* ZrCrP (zirconium chromium phosphide) (Pnma): r2SCAN fractional change in magnetic moment per fractional change in volume 1.47, bulk modulus B 147 GPa
* Ti2VIr2CuAl2 (P-4m2): r2SCAN fractional change in magnetic moment per fractional change in volume 0.78, bulk modulus B 194 GPa